At the SevenNet-0 (machine-learned potential) level, SrLaBiZrO6 [R3] shows a conventional cell volume (hexagonal axes) of 494.1 Å³ and a number of formula units Z of 3.
At the HSEsol level, PbAl2Se2S2 [Cccm] shows a conventional cell volume of 671.7 Å³, a number of atoms in the cell of 28 and a volume per atom of 23.99 Å³.
At the DFT-PBE level, delta′-NbN [P6_3/mmc] shows a conventional cell volume (Z = 2) of 43.75 Å³.
According to r2SCAN+D3(BJ), monoclinic InSe has a conventional cell volume of 214.8 Å³, a number of atoms in the cell of 8 and a volume per atom of 26.86 Å³.
According to PBEsol+U, UOS [P4/nmm] has a conventional cell volume (6 atoms) of 99.05 Å³.
According to DFT-r2SCAN, SrAl2O(BO3)2 [R-3c] has a conventional cell volume (hexagonal axes) of 1004 Å³ and a number of formula units Z of 6.
According to PET-OMAD-S (machine-learned potential), Ni3O2 [R-3m] has a conventional cell volume (hexagonal axes, Z = 3) of 162.8 Å³.
According to GFN1-xTB (tight binding), In3AlNP3 [Amm2] has a conventional cell volume of 360.3 Å³ and a number of atoms in the cell of 16.
At the DFT-r2SCAN level, ordered In0.25Al0.75P0.5As0.5 [Cmm2] shows a conventional cell volume (16 atoms) of 365.5 Å³.
According to r2SCAN+rVV10, La2Fe2Si2C [C2/m] has a conventional cell volume of 245.9 Å³, a number of formula units Z of 2 and a volume per atom of 17.56 Å³.
According to PET-OMat-S+D3(BJ) (machine-learned potential), Li8GeO6 [R-3] has a conventional cell volume (hexagonal axes) of 353.8 Å³ and a number of formula units Z of 3.
At the PET-OMat-S (machine-learned potential) level, In4PAsSb2 [Pmm2] shows a conventional cell volume of 256.9 Å³ and a number of formula units Z of 1.
At the DFT-r2SCAN level, InScO3 [Pm-3m] shows a conventional cell volume (5 atoms) of 65.06 Å³.
According to PET-OMat-S (machine-learned potential), Pt3CoNi8 [Pmmm] has a conventional cell volume of 145.4 Å³ and a number of formula units Z of 1.
According to DFT-r2SCAN, La4Ag2InGa [R-3m] has a conventional cell volume (hexagonal axes) of 685.1 Å³, a number of formula units Z of 3 and a volume per atom of 28.54 Å³.
According to SevenNet-0+D3(BJ) (machine-learned potential), Ba4BiAsO8 [Cmmm] has a conventional cell volume of 476.1 Å³, a number of atoms in the cell of 28 and a volume per atom of 17.00 Å³.
According to r2SCAN+U, Ho8Cr7TeO32 [I222] has a conventional cell volume of 1264 Å³ and a number of atoms in the cell of 96.
At the r2SCAN+D3(BJ) level, Xe [P6_3/mmc] shows a conventional cell volume (2 atoms) of 122.3 Å³.
According to DFT (LDA), Cu3Ir [Pm-3m] has a conventional cell volume of 46.97 Å³, a number of atoms in the cell of 4 and a volume per atom of 11.74 Å³.
According to DFT-PBE, Sb2O3 [P6_3] has a conventional cell volume (20 atoms) of 563.2 Å³.
At the LDA+SOC level, HgMg3Te4 [Amm2] shows a conventional cell volume of 519.4 Å³ and a number of formula units Z of 2.
According to DFT-PBE, Ta6Co16Ge7 [Fm-3m] has a conventional cell volume of 1464 Å³, a number of formula units Z of 4 and a volume per atom of 12.62 Å³.
According to DFT-HSE06, C15 TaCo2 [Fd-3m] (remark: doubtful) has a conventional cell volume (24 atoms) of 325.1 Å³.
At the DFT-r2SCAN level, HfGeSe4 [I4_1/a] shows a conventional cell volume of 547.9 Å³, a number of atoms in the cell of 24 and a volume per atom of 22.83 Å³.